Simulation summary

According to r2SCAN, BeCN₂ (I4̄2d, no. 122) (for T = 600 K) has a frequency at 50% cumulative lattice thermal conductivity for 100 nm grains of 155 cm-1 and a frequency at 90% cumulative lattice thermal conductivity for 100 nm grains of 348 cm-1.
According to r2SCAN, Ag₂Ga₂Se₃S (C2, no. 5) (for T = 300 K) has a frequency at 50% cumulative lattice thermal conductivity for 100 nm grains of 40 cm-1 and a frequency at 90% cumulative lattice thermal conductivity for 100 nm grains of 150 cm-1.
According to r2SCAN+rVV10, AgInSiSe4 (I-4) (at 300 K) has a frequency at 50% cumulative lattice thermal conductivity for 100 nm grains of 29 cm-1 and a frequency at 90% cumulative lattice thermal conductivity for 100 nm grains of 70 cm-1.
At the r2SCAN level, strontium scandium iridium oxide (Sr₃ScIrO₆) (R3̄c, no. 167) (for T = 300 K) shows a frequency at 50% cumulative lattice thermal conductivity for 100 nm grains of 88 cm-1 and a frequency at 90% cumulative lattice thermal conductivity for 100 nm grains of 267 cm-1.
At the r2SCAN level, α-europium(II) metaborate (for T = 300 K) shows a frequency at 50% cumulative lattice thermal conductivity for 100 nm grains of 387 cm-1.
At the r2SCAN level, lithium lanthanum arsenide (Li₃LaAs₂) (P3̄m1, no. 164) (for T = 300 K) shows a frequency at 50% cumulative lattice thermal conductivity for 100 nm grains of 67 cm-1 and a frequency at 90% cumulative lattice thermal conductivity for 100 nm grains of 141 cm-1.
At the r2SCAN level, magnesium chromium selenide (MgCrSe₂) (P4/mmm, no. 123) (for T = 600 K) shows a frequency at 50% cumulative lattice thermal conductivity for 100 nm grains of 83 cm-1 and a frequency at 90% cumulative lattice thermal conductivity for 100 nm grains of 135 cm-1.
At the r2SCAN level, strontium tin iridium oxide (SrSnIrO₆) (P3̄1c, no. 163) (for T = 300 K) shows a frequency at 50% cumulative lattice thermal conductivity for 100 nm grains of 64 cm-1 and a frequency at 90% cumulative lattice thermal conductivity for 100 nm grains of 149 cm-1.
At the r2SCAN+rVV10 level, silver tin arsenide (AgSn₂As₃) (Cc, no. 9) (for T = 300 K) shows a frequency at 50% cumulative lattice thermal conductivity for 100 nm grains of 39 cm-1 and a frequency at 90% cumulative lattice thermal conductivity for 100 nm grains of 100 cm-1.
According to r2SCAN, BaSnTeO₆ (P312, no. 149) (for T = 600 K) has a frequency at 50% cumulative lattice thermal conductivity for 100 nm grains of 69 cm-1 and a frequency at 90% cumulative lattice thermal conductivity for 100 nm grains of 249 cm-1.
At the r2SCAN+rVV10 level, Y₂NBr₂Cl (C2/m, no. 12) (for T = 600 K) shows a frequency at 50% cumulative lattice thermal conductivity for 100 nm grains of 56 cm-1 and a frequency at 90% cumulative lattice thermal conductivity for 100 nm grains of 194 cm-1.
According to r2SCAN+rVV10, W₃MoTe₆Se₂ (P6̄m2, no. 187) (for T = 600 K) has a frequency at 50% cumulative lattice thermal conductivity for 100 nm grains of 63 cm-1 and a frequency at 90% cumulative lattice thermal conductivity for 100 nm grains of 109 cm-1.